Calculated properties

NaLiTa2O6 in R3; r2SCAN; cell volume (hexagonal axes) 338.6 Å³; number of formula units Z 3